Q: What does a learned potential, on slabs that it relaxed and DFT didn't give for Nb13KO33 (P1, no. 1)?
A: The area-weighted surface energy of the Wulff shape (MLIP-relaxed slabs, no DFT relaxation) is 1.09 J m-2, the Wulff area fraction of the main facet family from slabs relaxed with a machine-learning potential but not with DFT is 21 %, the Wulff shape flatness (MLIP-relaxed slabs, no DFT relaxation) is 1.13, the elongation of the equilibrium crystal shape from slabs relaxed with a machine-learned potential rather than DFT is 1.08 and the sphericity of the equilibrium crystal shape from slabs relaxed with a machine-learning potential rather than DFT is 0.88.